Simulation summary

We ran r²SCAN on Ti4Nb4Ru [Fmmm] and found that its ΔHf is -0.14 eV atom⁻¹.
We ran r²SCAN on triclinic AcAg(SeO4)2 [No. 2] and found that its ΔHf is -1.43 eV atom⁻¹.